Computed values

We ran rev-vdW-DF2 on hafnium molybdate in C2/m, No. 12 and found that its unit cell volume (22 atoms) is 326.6 Å³ and its volume per atom is 14.84 Å³. We ran DFT-r2SCAN on LaB2N3 in Cmc21 and found that its unit cell volume is 296.9 Å³ and its number of atoms in the cell is 24.